DFT-r2SCAN predicts that Ag5Zn4Ga2 [C2/m, monoclinic] has an unscreened free-electron (Drude) plasma energy of 6.97 eV, a minimum Drude plasma frequency over polarization directions of 6.39 eV, a lowest plasmon energy of 10.16 eV, a localized surface plasmon resonance quality factor −ε1/ε2 at 633 nm of 1.2, a solar absorptance αs (opaque) of 20 % and a luminous transmittance T_lum for a 10 nm thin film of 19 %. DFT-r2SCAN predicts that SrScIn2 [P4/mmm, tetragonal] has an atomic volume of 27.1 Å^3/atom. r2SCAN+U gives Ba2LaWO6 [P21/c, monoclinic] an elastic constant C11 of 186 GPa, an elastic constant C12 of 118 GPa, an elastic constant C13 of 105 GPa, an elastic constant C22 of 184 GPa, an elastic constant C23 of 70.6 GPa and an elastic constant C33 of 210 GPa. r2SCAN+U predicts that Ba4YMo3O12 [Immm, orthorhombic] has an average atomic basin volume of barium from Bader analysis of 22.0 Å³, an average atomic basin volume of yttrium from Bader analysis of 11.3 Å³, an average atomic basin volume of molybdenum from Bader analysis of 10.1 Å³ and an average atomic basin volume of oxygen from Bader analysis of 13.0 Å³. r2SCAN+rVV10 shifted to the HSE06 gap gives C23H28N2O5 [C2, monoclinic] a RI at 589 nm (vibration direction 59° from a) of 1.63, a nb(589 nm) of 1.68 and a principal refractive index at 589 nm (axis inclined 23° to c) of 1.76. r2SCAN+rVV10 gives CsBaScBr6 [P-31c, trigonal] a number of electrons in occupied 5p states per Cs atom of 6.0, a DOS-weighted average of E − E_VBM over occupied Cs 5p states of -6.29 eV, a number of electrons in occupied 5p states per Ba atom of 6.0, a DOS-weighted average of E − E_VBM over occupied Ba 5p states of -11.04 eV, a number of electrons in occupied 3d states per Sc atom of 1.5 and a number of electrons in occupied 4p states per Br atom of 5.6. DFT (LDA) predicts that Mg4Zn3O7 [R-3m, rhombohedral] (under biaxial strain of -3% in the (0001) plane, other dimensions fixed) has a directionally averaged hole effective mass (harmonic mean) of 1.134 mₑ. r2SCAN+rVV10 gives Mg2HgTe2Se [Cmc21, orthorhombic] a density ρ of 5.13 g/cc, a decomposition energy (negative if stable) of 82 meV/atom and an E_coh of 2.81 eV/atom. DFT-r2SCAN predicts that LaMg2Au4Zn [R-3m, rhombohedral] has a bulk resistivity times mean free path along the axis where the product is largest of 22.9 ×10⁻¹⁶ Ω m². DFT-r2SCAN predicts that SrTaSbO6 [P-31c] has an electron Fröhlich coupling constant of 3.49, an electron polaron binding energy of 213 meV and a mean longitudinal optical phonon energy of 62 meV. RPA predicts that wurtzite beryllium oxide [P63mc, hexagonal] (r²SCAN-relaxed geometry) has a B0 of 223 GPa. In experiments on it, the bulk modulus is 228 GPa. r2SCAN+U gives Ni2ScSbO6 [R3] a shear elastic modulus of 92.0 GPa, a Young modulus of 238 GPa, a Poisson's ratio (μ) of 0.29, a density ρ of 5.81 g/cc, an inverse volume compressibility of 191 GPa and a universal anisotropy index A^U of 0.06. DFT-r2SCAN gives CaNi3PdB [P6/mmm, hexagonal] an atomic volume of 13.1 Å^3/atom. DFT (LDA) predicts that CuRuAl2 [P4/mmm] has a D(E) averaged from about 0.4 eV below to about 0.4 eV above EF of 0.446 states/eV per atom. r2SCAN+rVV10 gives NiV2Te6 [C2/m, monoclinic] an average atomic basin volume of nickel from Bader analysis of 15.0 Å³, an average atomic basin volume of vanadium from Bader analysis of 11.1 Å³ and an average atomic basin volume of tellurium from Bader analysis of 31.5 Å³. DFT-HSE06 predicts that an Ag-site vacancy (V_{Ag}) in LaAgOTe [P4/nmm, tetragonal] has a (-1/0) level relative to the valence band maximum of 0.03 eV and a (-1/0) level's depth below the conduction band minimum of 2.37 eV. r2SCAN+SOC gives BaAl2SiSn [P3m1, trigonal] a D(E) averaged from about 0.2 eV below to about 0.2 eV above EF of 0.194 states/eV per atom. DFT-r2SCAN predicts that Y2ZnGe [P21/m, monoclinic] has a 4d-projected local density of states at the Fermi level per eV per yttrium atom of 0.95, a 3d-projected local density of states at the Fermi level per eV per zinc atom of 0.013, a 4s-projected local density of states at the Fermi level per eV per germanium atom of 0.009 and a 4p-projected local density of states at the Fermi level per eV per germanium atom of 0.14. DFT-HSE06 gives Te on Bi's site in DyPdBi [F-43m] (remark: further charges may be stable; 4f levels left out) a (0/+1) level relative to the valence band maximum of 0.24 eV and a (0/+1) level's depth below the conduction band minimum of 0.00 eV. DFT-HSE06 gives HfMo5Ga2 [P-4m2, tetragonal] an E_f of -0.15 eV/atom. HSE06 + SOC predicts that electrons in InSn2Br5 [I4/mcm] has a S (600 K, doping 1e+18 cm⁻³) of -570 uV/K, a S (600 K, doping 1e+19 cm⁻³) of -373 uV/K, a S (600 K, doping 1e+20 cm⁻³) of -184 uV/K and a S (600 K, doping 1e+21 cm⁻³) of -78 uV/K. DFT-r2SCAN gives TaNbRu [P3m1, trigonal] a free-carrier plasma frequency of 4.82 eV, a √⟨v_F²⟩ of 6.23 ×10⁵ m/s, a ρ0λ product of 14.1 ×10⁻¹⁶ Ω m², a ħω_p,min of 4.69 eV, a max. plasma freq. of 5.07 eV and a product of resistivity and electron mean free path along the most favourable axis of 12.5 ×10⁻¹⁶ Ω m². DFT-r2SCAN gives Rb(NH3)2F [C2/c, monoclinic] an electron effective mass for density of states calculations of 0.50 mₑ, a NC (300 K) of 8.7e+18 cm^-3, a CB1–CB2 separation of 2.62 eV, a hole effective mass mh* of 3.4 mₑ, a valence-band density-of-states effective mass of 3.6 mₑ and an effective density of states for holes at T = 300 K of 1.7e+20 cm^-3. r2SCAN with HSE06 band edges gives Al incorporated on the Ti sublattice (Al_{Ti}) in Cs3LiTi7O16 [P1, triclinic] (1a site at (0.2, 0.1, 0.62)) a FWHM at 300 K of the luminescence from electron capture by a centre of charge 0 of 0.74 eV.